anatase TiO2 (space group I41/amd)
functional: r2SCAN+rVV10
net magnetization: 0.00 μB per atom

InGa3Se3S (space group P3m1)
functional: vdW-DF-cx
net magnetization: 0.00 μB per atom

SrPt3Si (space group P4mm)
functional: DFT (r2SCAN)
net magnetization: 0.00 μB per atom

SrY2O4 (space group Pnma)
functional: DFT (r2SCAN)
net magnetization: 0.00 μB per atom